DFT-r2SCAN gives largely disordered Cr3Ca on amorphous HfO2 (remark: a learned potential made the glass) a work function of the parted electrode of 2.971 eV and a unrelaxed work of separation of 4.213 J/m².
HSE06 with spin–orbit coupling gives conduction electrons in SSeZn2 (P-4m2) a Seebeck coefficient at 300 K (doping 1e+18 per cm³) of -269 μV/K, a Seebeck coefficient at 300 K (doping 1e+19 per cm³) of -104 μV/K and a Seebeck coefficient at 300 K (doping 1e+20 per cm³) of -27 μV/K.
As measured, unstrained GeSe2 (amorphous, glass) has an optical gap of 2.24 eV (approximate). rSCAN gives GeSe2 (I-42d) (-1.5% biaxial (110) strain at constant perpendicular cell length) a calculated band gap of 2.0 eV.
r2SCAN+rVV10 predicts that P-4m2 InGaAs2(001) [zincblende (100)] on Pnma SrSnO3(010) has a work of separation of 1.49 J/m², a shortest distance across of 1.85 Å and an interface dipole of -0.376 eV.
r2SCAN with spin–orbit coupling gives AlGa3Sb4 (P-43m) a valence split off energy of 0.69 eV, a valence spin splitting of 0.00 meV, a conduction split off energy of 0.014 eV and a conduction spin splitting of 0.00 meV.
DFT-r2SCAN predicts that a-SiO2/largely crystalline HfO2 with a dipole layer of mixed oxide, 75% Pb plus 25% Sc (remark: a learned potential made the glass) has a threshold shift of -0.781 V, an added thickness of 2.823 Å and an energy per cation from its crystalline oxide of -0.283 eV.
DFT-PBEsol predicts that Mo2PtRh (P4/mmm) has a bulk modulus of 303 GPa.
DFT-r2SCAN gives ZrNbGa6 (P4/mmm) an electrons per atom (filled shells, Zr 4d) of 3.4, a band centre from the Fermi level (filled shells, Zr 4d) of -2.31 eV, an electrons per atom (filled shells, Nb 4d) of 4.5, a band centre from the Fermi level (filled shells, Nb 4d) of -2.44 eV, an electrons per atom (filled shells, Ga 4s) of 1.0 and a band centre from the Fermi level (filled shells, Ga 4s) of -6.59 eV.
DFT-r2SCAN predicts that AgAlSr2Zn6 (C2/m) has a width of hyperbolic range of 0.00 eV and a mean interband ε2 from 800 to 2500 nm of 49.
r2SCAN+U gives Nd3Ti3O8Se2 (P21/m) an electron mass (along b) of 1.4 m_e, an electron mass (at 11° from the normal to the ab plane) of 3.1 m_e and an electron mass (at 11° from a) of 8.2 m_e.
r2SCAN with HSE06 band edges gives Ho/InAlP2(001) (remark: this method failed a lab check: a barrier's change between two contacts on one III–V crystal; this method failed a lab check: a barrier's change between two nitrides or other such compounds on Si or Ge; 4f levels left out) an electron barrier of 0.49 eV and a hole barrier of 1.74 eV.
DFT-r2SCAN gives TmCoC2 (Amm2) an interband ε2 (3 eV) of 12 and an interband ε2 (5 eV) of 5.4.
DFT-r2SCAN predicts that AsLa2Ni4P3 (P-4m2) has a reflectance (450 nm) of 45 %, a reflectance (550 nm) of 44 %, a reflectance (633 nm) of 46 % and a reflectance (650 nm) of 47 %.
r2SCAN shifted to the HSE06 gap gives Mg2InTaO6 (R3) an onset of direct absorption at 1 per μm of 5.79 eV, a calculated onset above band gap of 0.26 eV, an onset of direct absorption at 10 per μm of 5.98 eV, a direct absorption at 589 nm of 0.00 per μm and an efficiency of an ideal solar cell 0.5 μm thick by direct absorption of 0.0 %.
DFT-PBEsol gives Sr4CaO5 (I4/m) a volume of 16 Å³ per atom.
DFT-r2SCAN gives ScZrCoRu (P4mm) an interband ε2 (3 eV) of 18 and an interband ε2 (5 eV) of 14.